Simulation summary

BaV(SO4)2 [R-3], at 600 K
functional: r2SCAN+U
κL: 1.6 W/m-K
lattice thermal conductivity κl in the absence of isotopic disorder: 1.6 W/m-K
lattice thermal conductivity at a crystallite size of 100 nm: 1.4 W/m-K
phonon thermal diffusivity: 0.59 mm²/s
isochoric volumetric heat capacity: 2.75 MJ/(m³ K)
heat-capacity-weighted phonon–phonon linewidth in per cent of frequency: 5.1

non-crystalline Si26.2Ca5.7Al3.9O64.1
functional: r2SCAN+rVV10
remark: a learned potential made the glass
high-frequency dielectric constant: 2.33
εs: 5.58

Na2GeS3 [P21/c, monoclinic]
functional: r²SCAN
conduction-band effective mass: 0.65 m0

YTaPt2Sn2 [Pmn21]
functional: HSE06
theoretical electronic band gap: 1.07 eV

Na3Ag3As2 [R-3m], +1.2% uniaxial strain along [1-100]
functional: TASK
theoretical electronic band gap: 1.18 eV

Y2ZrSe5 [Cmcm]
functional: r2SCAN+rVV10
electric field gradient Vzz at Y: 1.58 ×10²¹ V/m²
asymmetry parameter η of the Y EFG tensor: 0.58
electric field gradient Vzz at Zr: 7.38 ×10²¹ V/m²
asymmetry parameter η of the Zr EFG tensor: 0.23
Zr quadrupolar coupling constant CQ (absolute value): 31.4 MHz
highest NQR transition frequency for Zr: 9.33 MHz

CaRu6P4 [P-6m2, hexagonal]
functional: r²SCAN
bulk modulus: 236 GPa

La3Ni3Cu [Cmcm, orthorhombic]
functional: r²SCAN
real part of the dielectric constant at a wavelength of 633 nm: -1.2
ε2 at 633 nm: 23

alpha-VO(TeO3) [P21/c]
functional: r2SCAN+U
distance to the convex hull: 0.0 meV atom⁻¹
volumetric mass density: 5.23 g cm⁻³
energy of formation including the spin-orbit interaction: -1.829 eV per atom

C11H9Cl2NO2 [P-1, triclinic]
functional: r2SCAN+rVV10
average Bader volume per C atom: 9.6 Å^3
average Bader volume per H atom: 6.2 Å^3
average Bader volume per O atom: 15.1 Å^3
average Bader volume per N atom: 14.1 Å^3
average Bader volume per Cl atom: 29.6 Å^3

Ba2NiAs3 [Fmmm, orthorhombic]
functional: r2SCAN+rVV10
R at λ = 450 nm: 36 %
R at λ = 550 nm: 42 %
R at λ = 633 nm: 42 %
R at λ = 650 nm: 42 %

Y8ThN6 [R-3, rhombohedral]
functional: r²SCAN
G-modulus: 53 GPa
Young modulus: 135 GPa

AlSe [R3m, rhombohedral]
functional: optB88-vdW
average volume per atom: 25.9 Å³/atom

TmNiSb [F-43m, cubic]
functional: r²SCAN
average vibrational frequency of the thulium atoms: 117 cm⁻¹
average vibrational frequency of the nickel atoms: 167 cm⁻¹
average vibrational frequency of the antimony atoms: 142 cm⁻¹

Ti4TaCo [Cmmm, orthorhombic]
functional: r²SCAN
electric field gradient Vzz at Ta: 8.64 ×10²¹ V/m²
asymmetry parameter η of the Ta EFG tensor: 0.02
Ta quadrupolar coupling constant CQ (absolute value): 662 MHz
highest NQR transition frequency for Ta: 142 MHz
electric field gradient Vzz at Co: 3.07 ×10²¹ V/m²
asymmetry parameter η of the Co EFG tensor: 0.79

ZnSnP2 [P-4m2], at 8 GPa
functional: r²SCAN
volumetric change: -8.461 %

Hg2Cd6S7Se [P3m1]
functional: HSE06
a: 4.200 Å
length of lattice vector c: 27.34 Å
volumetric mass density: 5.483 g cm⁻³
mean NN distance: 2.563 Å
min. Cd–1NN distance: 2.554 Å
longest Cd bond length in the first coordination shell: 2.619 Å

Hg4Zn4Se5S3 [P1, triclinic]
functional: HSE06
directional harmonic mean hole mass ⟨1/mh*⟩⁻¹: 0.262 m0
energy relative to the composition-weighted average of HgZnS2 and HgZnSe2 in their Pna21 forms: 2.133 meV atom⁻¹

(10-11)-oriented Fe2Co2Al surface [R-3m, rhombohedral], thickness t = 9.9 Å
functional: GGA-PBEsol
density of states within about 0.2 eV of the Fermi energy: 0.739 states/eV per atom
degree of spin polarisation around EF: -38.55 %
maximum local spin moment: 2.646 μB

HfSnSe2Te2 [P-3m1, trigonal], -1.2% uniaxial deformation along [0001]
functional: rev-vdW-DF2
frequency of the lowest Γ-point optical mode (negative values denote imaginary frequencies): 20.66 cm⁻¹

Ga3AsTeSe2 [Cm], electrons
functional: r2SCAN with spin–orbit coupling
remark: The undoped crystal's own electrons and holes change the coefficient by 10 μV/K or more up to 10¹⁸ per cm³ at 600 K and up to 10¹⁸ at 900 K, and the second set's often at heavier doping and lower temperature too. Those values hang on the gap, and on giving electrons and holes the same relaxation time. r2SCAN usually makes a gap too narrow. HSE06 gives these bands a gap of 0.85 eV
maximum PF/τ at 300 K: 2.6 ×10¹⁰ W/(m K² s)
maximum PF/τ at 600 K: 8.6 ×10¹⁰ W/(m K² s)
maximum PF/τ at 900 K: 18 ×10¹⁰ W/(m K² s)

RbTaO3 [Cmmm]
functional: SevenNet-0+D3(BJ) (machine-learned potential)
bulk modulus: 140 GPa

Li2H4O2BrI [Pmm2, orthorhombic]
functional: evGW@r2SCAN
theoretical minimum direct band gap: 7.211 eV

Ba2SrMgO [P4/mmm, tetragonal]
functional: r2SCAN+rVV10
shortest Sr–O bond length: 2.56 Å
shortest Ba–O bond length: 2.83 Å
shortest Ba–Mg bond length: 3.81 Å

MgRhSn [P-62m, hexagonal]
functional: r²SCAN
E_form: -0.47 eV per atom

Sc3CP [Cmcm, orthorhombic], substitutional fluorine impurity at the carbon site (F_C), 1 of 6 replaced
functional: r²SCAN
remark: doubtful: the average over energy may be far from the value at the Fermi level itself, and can even change the other way
density of states within about 0.4 eV of the Fermi energy: 0.674 states/eV per atom

hexagonal Na3Sb, negative charge carriers (e⁻)
functional: r2SCAN with spin–orbit coupling
Seebeck coefficient α for a doping density of 1e+18/cm³ at 600 K: -321 uV/K
Seebeck coefficient α for a doping density of 1e+19/cm³ at 600 K: -146 uV/K
Seebeck coefficient α for a doping density of 1e+20/cm³ at 600 K: -50 uV/K

Ta2Rh5Ge [Pbam, orthorhombic]
functional: r²SCAN
colour parameter L*: 78
CIE a*: -1
CIELAB yellow-blue coordinate b*: 0.00
C*ab: 1

NaTlCa2Cl6 [R3, rhombohedral]
functional: r2SCAN+rVV10 shifted to the HSE06 gap
n(0): 1.73
high-frequency dielectric constant: 3.01
refractive index at 589 nm: 1.77
optical anisotropy Δn in the long-wavelength limit: 0.021
optical birefringence at 589 nm: 0.022
Abbe coefficient: 34

Ba3TiS5 [I4/mcm, tetragonal], substitutional potassium impurity at the barium site (K_Ba), 8h position, fractional coordinates 0.16, 0.66, 0
functional: HSE06
transition level (+/−) above Ev: 0.35 eV
transition level (+/−) below Ec: 1.86 eV

LaIr2B2N [I4/mmm], -0.8% uniaxial strain along [001]
functional: GGA-PBEsol
frequency of the lowest Γ-point optical mode (negative values denote imaginary frequencies): 105.5 cm⁻¹

ScPt2Cu [I4/mmm]
functional: r²SCAN
average imaginary part of the interband relative permittivity (800–2500 nm): 18